First-principles data

1. Hf$_4$MnCu in P4/mmm: r²SCAN net moment 3.57 μB/formula unit
2. Bi$_4$NiCoO$_8$ in P$\bar{4}$: r2SCAN+U net moment 0.00 μB/formula unit
3. MnCu$_4$ in I4/m: r²SCAN net moment 4.03 μB/formula unit
4. AgPbI$_3$ in P2$_1$/m: r2SCAN+rVV10 net moment 0.00 μB/formula unit